Computed values

HfPb [#63] by N12 -> unit cell volume 189.8 Å³, number of atoms in the cell 8
CaCr7O12 [#204] by SevenNet-0 (machine-learned potential) -> unit cell volume (40 atoms) 412.0 Å³
BeSiO3 [#167] by GGA-PBE -> unit cell volume (hexagonal axes, 30 atoms) 224.7 Å³, volume per atom 7.490 Å³
Hf2N2AtBr [#15] by r2SCAN+D3(BJ) -> unit cell volume 566.8 Å³, number of formula units Z 4, volume per atom 23.62 Å³
PtReSe2Te2 [#6] by r2SCAN+rVV10 -> unit cell volume (Z = 1) 139.3 Å³
CaB12 [Fm-3m] by r2SCAN+rVV10 -> unit cell volume (Z = 4) 422.2 Å³
PbGe3S4 [#47] by GGA-PBEsol -> unit cell volume 166.6 Å³, number of formula units Z 1
Ru4PtAl5 [#123] by r2SCAN-L -> unit cell volume 135.7 Å³, number of formula units Z 1
Ba4RuSi [#129] by r²SCAN -> unit cell volume 580.6 Å³, number of formula units Z 2, volume per atom 48.38 Å³
PbCdSSe [P63mc] by HSE -> unit cell volume 258.7 Å³, number of formula units Z 2
V2AgGa [P21/m] by HSE -> unit cell volume 117.6 Å³, number of atoms in the cell 8, volume per atom 14.70 Å³
MnFe3Te4 [#215] by r²SCAN (remark: not the ground state; doubtful) -> unit cell volume (8 atoms) 210.3 Å³
NiPt5Al2 [#139] by GGA-PBEsol -> unit cell volume 224.3 Å³, number of atoms in the cell 16
Hf7Ta2C4N5 [#225] by r²SCAN -> unit cell volume 2532 Å³, number of formula units Z 12
LaCuS2 [Pmma] by r²SCAN -> unit cell volume (8 atoms) 198.8 Å³
CsLiSnBr4Cl2 [#5] by rev-vdW-DF2 -> unit cell volume (18 atoms) 644.9 Å³
Au5InF8 [#166] by r²SCAN -> unit cell volume (hexagonal axes) 667.9 Å³, number of formula units Z 3
Ga3Sn [Pm-3m] by PET-OMat-S (machine-learned potential) -> unit cell volume 86.59 Å³, number of atoms in the cell 4
Tl9NdTe6 [#87] by r2SCAN+rVV10 -> unit cell volume 1049 Å³, number of formula units Z 2
ScPtCuSn [#216] by PET-OMat-S (machine-learned potential) -> unit cell volume 276.8 Å³, number of atoms in the cell 16
YAu [#11] by LDA -> unit cell volume 88.78 Å³, number of formula units Z 2
Ca4Pd2Au5 [#10] by r²SCAN -> unit cell volume (Z = 1) 243.6 Å³
Si2CGe [#156] by GGA-PBE -> unit cell volume (8 atoms) 124.2 Å³
YScAl2O6 [#31] by SevenNet-0 (machine-learned potential) -> unit cell volume (Z = 2) 200.9 Å³